Formula  Symmetry  System  Theory  Coherence (tunnelling) conductivity normalised to total κ_L at 300 K (BTE, MLIP force constants) [%]  Relative weight of the four-phonon channel in the scattering of phonons that carry heat, from MLIP-based Boltzmann transport at 300 K [%]  Phonon mean free path at 50% cumulative lattice thermal conductivity at 300 K (BTE, machine-learning potential) [nm]  Lattice thermal conductivity along the a axis at 300 K from the Boltzmann transport equation with a machine learning interatomic potential [W/m·K]  Lattice thermal conductivity along the b axis at 300 K from the Boltzmann transport equation with a machine-learning potential [W/m·K]  κ_L along c at 300 K (MLIP-BTE) [W/m·K]
MnMgO2  R-3m, no. 166  temperature: 300  Boltzmann equation in PET-OMat, on a structure that the potential relaxed and DFT didn't  3.00  9.0  21.9  13.11  13.11  11.46
ZnSiP2  I-42d, no. 122  temperature: 300  Boltzmann equation in PET-MAD, on a structure that the potential relaxed and DFT didn't  1.00  6.0  386.0  26.43  26.43  24.60
Ni3NaK2O6  P-1, no. 2  temperature: 300  Boltzmann equation in PET-OMat, on a structure that the potential relaxed and DFT didn't  29.00  15.0  5.2  1.06  0.96  4.65